Calculated properties

In5P2Sb3 (R3m, No. 160) by PET-MAD-S 1.6 (machine-learned potential) → volume of the conventional unit cell (hexagonal axes, 30 atoms) 931.9 Å³
TaMoCN (P3m1, No. 156) by PET-MAD-S 1.6 (machine-learned potential) → unit cell volume 43.62 Å³, number of formula units Z 1
Au4NCl (I-4m2, No. 119) by PBEsol → unit cell volume 214.1 Å³, number of formula units Z 2, volume per atom 17.84 Å³
Li4F3 (R-3m, No. 166) by r2SCAN+rVV10 → cell volume V (hexagonal axes, Z = 3) 199.1 Å³
PbTaSe2 (P-6m2, No. 187) by r²SCAN → unit-cell volume (Z = 1) 98.04 Å³
MgGeZn2O4 (P3m1, No. 156) by PBE → conventional cell volume (Z = 1) 106.7 Å³, volume per atom 13.34 Å³
Nb2MoRu4Ag (P4/mmm) by PBEsol → unit-cell volume (8 atoms) 120.4 Å³
LiNbO2 (R3m) by r²SCAN → unit cell volume (hexagonal axes, 12 atoms) 115.2 Å³, volume per atom 9.604 Å³
Na2MnSnSe4 (I-4) by r²SCAN → cell volume V (Z = 2) 466.9 Å³, volume per atom 29.18 Å³
YZrIn (P63/mmc, No. 194) by MS1 → unit cell volume (6 atoms) 151.3 Å³, volume per atom 25.21 Å³
MgSnBi2 (I-42d, No. 122) by mBEEF → cell volume V 601.7 Å³, number of atoms in the cell 16, volume per atom 37.61 Å³
MoF3 (I4/mmm, No. 139) by r²SCAN → unit-cell volume 1047 Å³, number of atoms in the cell 64
PbO (P4/n, No. 85) by HSE06+D3 → unit cell volume 1633 Å³, number of atoms in the cell 80, volume per atom 20.41 Å³
BiIrSe (Pmn21, No. 31) by r2SCAN+rVV10 → volume of the conventional unit cell (6 atoms) 131.5 Å³, volume per atom 21.92 Å³
Cr2GaN (R3m, No. 160) by PET-OMat-S (machine-learned potential) → conventional cell volume (hexagonal axes) 134.9 Å³, number of formula units Z 3
PbSi2Ge3 (Imm2, No. 44) by HSE06 → cell volume 290.1 Å³, number of formula units Z 2, volume per atom 24.17 Å³